First-principles data

At the r2SCAN with spin–orbit coupling level, SrLa4ON4 (space group I4/m) (remark: The undoped crystal's own electrons and holes change the coefficient by 10 μV/K or more up to 10¹⁸ per cm³ at 600 K and up to 10¹⁹ at 900 K, and the second set's often at heavier doping and lower temperature too. Those values, of which some even have their sign reversed, hang on the gap, and on giving electrons and holes the same relaxation time. r2SCAN usually makes a gap too narrow. HSE06 gives these bands a gap of 1.31 eV) shows a 600 K conductivity-to-relaxation-time ratio (undoped) of 0.0096 ×10¹⁸ per Ω m s and a 900 K conductivity-to-relaxation-time ratio (undoped) of 0.20 ×10¹⁸ per Ω m s.
At the r2SCAN with spin–orbit coupling level, WSeS (space group P-3m1) (remark: The undoped crystal's own electrons and holes change the coefficient by 10 μV/K or more up to 10¹⁸ per cm³ at 900 K, and the second set's often at heavier doping and lower temperature too. Those values hang on the gap, and on giving electrons and holes the same relaxation time. r2SCAN usually makes a gap too narrow. HSE06 gives these bands a gap of 1.33 eV) shows a σaa/τ at zero doping and T = 600 K of 0.00090 ×10¹⁸ per Ω m s, a σaa/τ at zero doping and T = 900 K of 0.036 ×10¹⁸ per Ω m s, an intrinsic electrical conductivity in the c direction divided by the relaxation time at 600 K of 0.00054 ×10¹⁸ per Ω m s and an intrinsic electrical conductivity in the c direction divided by the relaxation time at 900 K of 0.017 ×10¹⁸ per Ω m s.
According to r2SCAN with spin–orbit coupling, Ba2ZnAsN (space group P21/m) (remark: The undoped crystal's own electrons and holes change the coefficient by 10 μV/K or more up to 10¹⁸ per cm³ at 900 K, and the second set's often at heavier doping and lower temperature too. Those values hang on the gap, and on giving electrons and holes the same relaxation time. r2SCAN usually makes a gap too narrow. HSE06 gives these bands a gap of 1.31 eV) has a 600 K conductivity-to-relaxation-time ratio (undoped) of 0.0028 ×10¹⁸ per Ω m s and a 900 K conductivity-to-relaxation-time ratio (undoped) of 0.080 ×10¹⁸ per Ω m s.
According to r2SCAN with spin–orbit coupling, Bi2Se2S (space group R3m) (remark: The undoped crystal's own electrons and holes change the coefficient by 10 μV/K or more up to 10¹⁸ per cm³ at 300 K, up to 10¹⁹ at 600 K and up to 10²⁰ at 900 K, and the second set's often at heavier doping and lower temperature too. Those values, of which some even have their sign reversed, hang on the gap, and on giving electrons and holes the same relaxation time. r2SCAN usually makes a gap too narrow. HSE06 gives these bands a gap of 0.38 eV) has a 300 K conductivity-to-relaxation-time ratio (undoped) of 0.012 ×10¹⁸ per Ω m s, a 600 K conductivity-to-relaxation-time ratio (undoped) of 0.38 ×10¹⁸ per Ω m s and a 900 K conductivity-to-relaxation-time ratio (undoped) of 1.6 ×10¹⁸ per Ω m s.
At the r2SCAN with spin–orbit coupling level, the barium rhodium silicide BaRh2Si9 (space group C2/c) (remark: The undoped crystal's own electrons and holes change the coefficient by 10 μV/K or more up to 10¹⁹ per cm³ at 300 K, up to 10²⁰ at 600 K and up to 10²⁰ at 900 K, and the second set's often at heavier doping and lower temperature too. Those values hang on the gap, and on giving electrons and holes the same relaxation time. HSE06 gives these bands a gap of 0.33 eV) shows a relaxation-time-normalized electrical conductivity of the undoped crystal along its most conductive axis at 300 K of 0.42 ×10¹⁸ per Ω m s, a relaxation-time-normalized electrical conductivity of the undoped crystal along its most conductive axis at 600 K of 3.7 ×10¹⁸ per Ω m s, a relaxation-time-normalized electrical conductivity of the undoped crystal along its most conductive axis at 900 K of 8.3 ×10¹⁸ per Ω m s, a σ/τ (no doping, second principal direction, T = 300 K) of 0.14 ×10¹⁸ per Ω m s, a σ/τ (no doping, second principal direction, T = 600 K) of 1.8 ×10¹⁸ per Ω m s and a σ/τ (no doping, second principal direction, T = 900 K) of 5.6 ×10¹⁸ per Ω m s.
At the r2SCAN with spin–orbit coupling level, the barium magnesium germanide BaMg4Ge3 (space group P4/mmm) (remark: The undoped crystal's own electrons and holes change the coefficient by 10 μV/K or more up to 10²⁰ per cm³ at 300 K, up to 10²¹ at 600 K and up to 10²¹ at 900 K, and the second set's often at heavier doping and lower temperature too. Those values hang on the overlap, and on giving electrons and holes the same relaxation time. r2SCAN can close a real gap. HSE06 gives these bands no gap) shows a σaa/τ at zero doping and T = 300 K of 24 ×10¹⁸ per Ω m s, a σaa/τ at zero doping and T = 600 K of 30 ×10¹⁸ per Ω m s, a σaa/τ at zero doping and T = 900 K of 38 ×10¹⁸ per Ω m s, an intrinsic electrical conductivity in the c direction divided by the relaxation time at 300 K of 22 ×10¹⁸ per Ω m s, an intrinsic electrical conductivity in the c direction divided by the relaxation time at 600 K of 24 ×10¹⁸ per Ω m s and an intrinsic electrical conductivity in the c direction divided by the relaxation time at 900 K of 28 ×10¹⁸ per Ω m s.
According to HSE06 with spin–orbit coupling, the copper scandium hafnium selenide CuScHfSe4 (space group Imma) has a σaa/τ at zero doping and T = 300 K of 0.00011 ×10¹⁸ per Ω m s, a σaa/τ at zero doping and T = 600 K of 0.029 ×10¹⁸ per Ω m s, a σaa/τ at zero doping and T = 900 K of 0.25 ×10¹⁸ per Ω m s, a relaxation-time-normalized electrical conductivity of the undoped crystal parallel to the b axis at 300 K of 0.00011 ×10¹⁸ per Ω m s, a relaxation-time-normalized electrical conductivity of the undoped crystal parallel to the b axis at 600 K of 0.030 ×10¹⁸ per Ω m s and a relaxation-time-normalized electrical conductivity of the undoped crystal parallel to the b axis at 900 K of 0.26 ×10¹⁸ per Ω m s.
According to r2SCAN with spin–orbit coupling, CuGaTeSe (space group I212121) (remark: The undoped crystal's own electrons and holes change the coefficient by 10 μV/K or more up to 10¹⁸ per cm³ at 600 K and up to 10¹⁹ at 900 K, and the second set's often at heavier doping and lower temperature too. Those values, of which some even have their sign reversed, hang on the gap, and on giving electrons and holes the same relaxation time. r2SCAN usually makes a gap too narrow. HSE06 gives these bands a gap of 1.09 eV) has a σaa/τ at zero doping and T = 300 K of 0.00012 ×10¹⁸ per Ω m s, a σaa/τ at zero doping and T = 600 K of 0.033 ×10¹⁸ per Ω m s, a σaa/τ at zero doping and T = 900 K of 0.27 ×10¹⁸ per Ω m s, a relaxation-time-normalized electrical conductivity of the undoped crystal parallel to the b axis at 300 K of 0.00011 ×10¹⁸ per Ω m s, a relaxation-time-normalized electrical conductivity of the undoped crystal parallel to the b axis at 600 K of 0.029 ×10¹⁸ per Ω m s and a relaxation-time-normalized electrical conductivity of the undoped crystal parallel to the b axis at 900 K of 0.25 ×10¹⁸ per Ω m s.
According to r2SCAN with spin–orbit coupling, CdI2-type SiS2 (space group P-3m1) has a 900 K conductivity-to-relaxation-time ratio (undoped) of 0.0011 ×10¹⁸ per Ω m s.
At the HSE06 with spin–orbit coupling level, Hg4BeSe5 (space group I-4) shows a σaa/τ at zero doping and T = 300 K of 6.6e-05 ×10¹⁸ per Ω m s, a σaa/τ at zero doping and T = 600 K of 0.026 ×10¹⁸ per Ω m s, a σaa/τ at zero doping and T = 900 K of 0.23 ×10¹⁸ per Ω m s, an intrinsic electrical conductivity in the c direction divided by the relaxation time at 300 K of 6.6e-05 ×10¹⁸ per Ω m s, an intrinsic electrical conductivity in the c direction divided by the relaxation time at 600 K of 0.025 ×10¹⁸ per Ω m s and an intrinsic electrical conductivity in the c direction divided by the relaxation time at 900 K of 0.23 ×10¹⁸ per Ω m s.
According to r2SCAN with spin–orbit coupling, ZrNiSi (space group Pnma) (remark: The undoped crystal's own electrons and holes change the coefficient by 10 μV/K or more up to 10²¹ per cm³ at 300 K, up to 10²¹ at 600 K and up to 10²¹ at 900 K, and the second set's often at heavier doping and lower temperature too. Those values, of which some even have their sign reversed, hang on the overlap, and on giving electrons and holes the same relaxation time. HSE06 gives these bands no gap) has a σaa/τ at zero doping and T = 300 K of 20 ×10¹⁸ per Ω m s, a σaa/τ at zero doping and T = 600 K of 25 ×10¹⁸ per Ω m s, a σaa/τ at zero doping and T = 900 K of 30 ×10¹⁸ per Ω m s, a relaxation-time-normalized electrical conductivity of the undoped crystal parallel to the b axis at 300 K of 35 ×10¹⁸ per Ω m s, a relaxation-time-normalized electrical conductivity of the undoped crystal parallel to the b axis at 600 K of 42 ×10¹⁸ per Ω m s and a relaxation-time-normalized electrical conductivity of the undoped crystal parallel to the b axis at 900 K of 52 ×10¹⁸ per Ω m s.
According to HSE06 with spin–orbit coupling, TeSe2 (space group P21) has a relaxation-time-normalized electrical conductivity of the undoped crystal along its most conductive axis at 600 K of 4.4e-05 ×10¹⁸ per Ω m s, a relaxation-time-normalized electrical conductivity of the undoped crystal along its most conductive axis at 900 K of 0.0054 ×10¹⁸ per Ω m s, a σ/τ (no doping, second principal direction, T = 600 K) of 3.8e-05 ×10¹⁸ per Ω m s, a σ/τ (no doping, second principal direction, T = 900 K) of 0.0044 ×10¹⁸ per Ω m s, a relaxation-time-normalized conductivity at 600 K (undoped, third-highest principal value) of 2.9e-05 ×10¹⁸ per Ω m s and a relaxation-time-normalized conductivity at 900 K (undoped, third-highest principal value) of 0.0035 ×10¹⁸ per Ω m s.
According to r2SCAN with spin–orbit coupling, ordered MoTe1.5Se0.5 (space group P3m1) (remark: The undoped crystal's own electrons and holes change the coefficient by 10 μV/K or more up to 10¹⁸ per cm³ at 600 K and up to 10¹⁹ at 900 K, and the second set's often at heavier doping and lower temperature too. Those values, of which some even have their sign reversed, hang on the gap, and on giving electrons and holes the same relaxation time. r2SCAN usually makes a gap too narrow. HSE06 gives these bands a gap of 0.95 eV) has a σaa/τ at zero doping and T = 300 K of 1.5e-05 ×10¹⁸ per Ω m s, a σaa/τ at zero doping and T = 600 K of 0.022 ×10¹⁸ per Ω m s, a σaa/τ at zero doping and T = 900 K of 0.31 ×10¹⁸ per Ω m s, an intrinsic electrical conductivity in the c direction divided by the relaxation time at 600 K of 0.0023 ×10¹⁸ per Ω m s and an intrinsic electrical conductivity in the c direction divided by the relaxation time at 900 K of 0.049 ×10¹⁸ per Ω m s.
According to r2SCAN with spin–orbit coupling, the potassium lead oxide K2Pb2O3 (space group I213) has a 900 K conductivity-to-relaxation-time ratio (undoped) of 0.00058 ×10¹⁸ per Ω m s.
According to HSE06 with spin–orbit coupling, the rubidium copper sulfide RbCu3S2 (space group C2/m) has a 900 K conductivity-to-relaxation-time ratio (undoped) of 0.00057 ×10¹⁸ per Ω m s.
According to r2SCAN with spin–orbit coupling, the barium lanthanum titanium nitride BaLa2TiN4 (space group Cmcm) (remark: The undoped crystal's own electrons and holes change the coefficient by 10 μV/K or more up to 10¹⁸ per cm³ at 900 K, and the second set's often at heavier doping and lower temperature too. Those values hang on the gap, and on giving electrons and holes the same relaxation time. r2SCAN usually makes a gap too narrow. HSE06 gives these bands a gap of 1.95 eV) has a 900 K conductivity-to-relaxation-time ratio (undoped) of 0.0047 ×10¹⁸ per Ω m s.
According to r2SCAN with spin–orbit coupling, beta-PrZnPO (space group R-3m) has a σaa/τ at zero doping and T = 900 K of 0.0023 ×10¹⁸ per Ω m s and an intrinsic electrical conductivity in the c direction divided by the relaxation time at 900 K of 0.00037 ×10¹⁸ per Ω m s.
According to HSE06 with spin–orbit coupling, BiSb3Te6 (space group R-3m) has a σaa/τ at zero doping and T = 300 K of 0.21 ×10¹⁸ per Ω m s, a σaa/τ at zero doping and T = 600 K of 2.4 ×10¹⁸ per Ω m s, a σaa/τ at zero doping and T = 900 K of 6.4 ×10¹⁸ per Ω m s, an intrinsic electrical conductivity in the c direction divided by the relaxation time at 300 K of 0.046 ×10¹⁸ per Ω m s, an intrinsic electrical conductivity in the c direction divided by the relaxation time at 600 K of 0.59 ×10¹⁸ per Ω m s and an intrinsic electrical conductivity in the c direction divided by the relaxation time at 900 K of 1.7 ×10¹⁸ per Ω m s.
At the HSE06 with spin–orbit coupling level, La2SnS5 (space group Pbam) shows a 300 K conductivity-to-relaxation-time ratio (undoped) of 1.5e-05 ×10¹⁸ per Ω m s, a 600 K conductivity-to-relaxation-time ratio (undoped) of 0.013 ×10¹⁸ per Ω m s and a 900 K conductivity-to-relaxation-time ratio (undoped) of 0.16 ×10¹⁸ per Ω m s.
According to HSE06 with spin–orbit coupling, the silver scandium tin sulfide AgScSnS4 (space group Imma) has a 600 K conductivity-to-relaxation-time ratio (undoped) of 0.00074 ×10¹⁸ per Ω m s and a 900 K conductivity-to-relaxation-time ratio (undoped) of 0.026 ×10¹⁸ per Ω m s.
At the HSE06 with spin–orbit coupling level, CdZn4Te5 (space group P3m1) shows a 900 K conductivity-to-relaxation-time ratio (undoped) of 0.00013 ×10¹⁸ per Ω m s.
According to r2SCAN with spin–orbit coupling, Zr3TiS8 (space group R-3m) (remark: The undoped crystal's own electrons and holes change the coefficient by 10 μV/K or more up to 10¹⁸ per cm³ at 600 K and up to 10¹⁹ at 900 K, and the second set's often at heavier doping and lower temperature too. Those values hang on the gap, and on giving electrons and holes the same relaxation time. r2SCAN usually makes a gap too narrow. HSE06 gives these bands a gap of 1.28 eV) has a 600 K conductivity-to-relaxation-time ratio (undoped) of 0.0057 ×10¹⁸ per Ω m s and a 900 K conductivity-to-relaxation-time ratio (undoped) of 0.13 ×10¹⁸ per Ω m s.
At the HSE06 with spin–orbit coupling level, the magnesium tin silicide Mg6Sn2Si (space group Immm) shows a 300 K conductivity-to-relaxation-time ratio (undoped) of 0.011 ×10¹⁸ per Ω m s, a 600 K conductivity-to-relaxation-time ratio (undoped) of 0.56 ×10¹⁸ per Ω m s and a 900 K conductivity-to-relaxation-time ratio (undoped) of 2.9 ×10¹⁸ per Ω m s.
At the HSE06 with spin–orbit coupling level, Cu2HgGeSeS3 (space group Cm) shows a 600 K conductivity-to-relaxation-time ratio (undoped) of 0.00044 ×10¹⁸ per Ω m s and a 900 K conductivity-to-relaxation-time ratio (undoped) of 0.018 ×10¹⁸ per Ω m s.